Simulation summary

Q: What does r2SCAN give for lithium tantalum niobium oxide (Li2TaNbO6) (R3, #146)?
A: The mean Bader effective charge Q_B of Li is 0.91 e, the mean Bader effective charge Q_B of Ta is 3.02 e, the mean Bader effective charge Q_B of Nb is 2.90 e and the mean Bader effective charge Q_B of O is -1.29 e.